With r²SCAN, we obtain for Cd6Se2Te3S (C2, monoclinic) a unit-cell volume (24 atoms) of 613.0 Å³. With GGA-PBEsol, we obtain for In2SnSe4 (C2/m, monoclinic) a unit-cell volume (14 atoms) of 373.6 Å³ and a volume per atom of 26.68 Å³. With GGA-PBEsol, we obtain for 4H-GeC (P63mc) a unit-cell volume of 95.41 Å³ and a number of formula units Z of 4. Calculations on MnCdTe2 (P-4m2, tetragonal) with B1WC yield a unit-cell volume of 130.2 Å³ and a number of atoms in the cell of 4. Calculations on Zr4TiIn (P4/mmm, tetragonal) with r²SCAN yield a unit-cell volume (6 atoms) of 132.1 Å³. Calculations on Ag2CdGeSe4 (I-4) with HSE yield a unit-cell volume of 427.8 Å³ and a number of atoms in the cell of 16. With r²SCAN, we obtain for Pd4S (P-421c, tetragonal) a unit-cell volume (Z = 2) of 149.0 Å³. With r2SCAN+rVV10, we obtain for NbSeSBr2 (P-1, triclinic) a unit-cell volume (10 atoms) of 253.8 Å³ and a volume per atom of 25.38 Å³. With r²SCAN, we obtain for YGe3 (Cmmm, orthorhombic) a unit-cell volume (16 atoms) of 331.2 Å³ and a volume per atom of 20.70 Å³. With r2SCAN+rVV10, we obtain for Cs8Hf5O2H2F30 (P-1, triclinic) a unit-cell volume of 799.0 Å³, a number of atoms in the cell of 47 and a volume per atom of 17.00 Å³. Calculations on Sc2Te (I4/mmm) with BEEF-vdW yield a unit-cell volume (12 atoms) of 275.0 Å³ and a volume per atom of 22.92 Å³. Calculations on HfNb2Al (P4/mmm) with GGA-PBEsol yield a unit-cell volume of 71.51 Å³, a number of formula units Z of 1 and a volume per atom of 17.88 Å³. Calculations on MoNi (P4/mmm, tetragonal) with SevenNet-l3i5 (machine-learned potential) yield a unit-cell volume of 26.33 Å³ and a number of formula units Z of 1. With r²SCAN, we obtain for Hf3Fe2Ir (P4/mmm) a unit-cell volume of 97.26 Å³ and a number of atoms in the cell of 6. Calculations on AgP8I (Pc, monoclinic) with r²SCAN yield a unit-cell volume of 534.4 Å³ and a number of atoms in the cell of 20. With r²SCAN, we obtain for AgHgSbS3 (Cc, monoclinic) a unit-cell volume (Z = 4) of 579.0 Å³. With GGA-PBEsol, we obtain for Al2InGa3As6 (Cm, monoclinic) a unit-cell volume of 565.6 Å³, a number of atoms in the cell of 24 and a volume per atom of 23.57 Å³. Calculations on ScGa2CrO6 (R3, rhombohedral) with B3PW91 yield a unit-cell volume (hexagonal axes) of 308.6 Å³, a number of formula units Z of 3 and a volume per atom of 10.29 Å³. With r²SCAN, we obtain for Hf3TiN (Pm-3m) a unit-cell volume (Z = 1) of 87.65 Å³. With GGA-PBEsol, we obtain for Ti2Mo3 (R-3m) a unit-cell volume (hexagonal axes) of 230.0 Å³ and a number of atoms in the cell of 15. Calculations on Co2FeCd (Fm-3m, cubic) with SevenNet-0 (machine-learned potential) yield a unit-cell volume (Z = 4) of 211.2 Å³. With r2SCAN+rVV10, we obtain for Pd2Bi3Te (P-3m1, trigonal) a unit-cell volume of 312.4 Å³, a number of atoms in the cell of 12 and a volume per atom of 26.03 Å³. With r²SCAN, we obtain for Tl2UO4 (I4/mmm) a unit-cell volume (14 atoms) of 262.9 Å³ and a volume per atom of 18.78 Å³. Calculations on K2Na2AsCl (Pmn21) with GGA-PBEsol yield a unit-cell volume of 353.7 Å³ and a number of atoms in the cell of 12.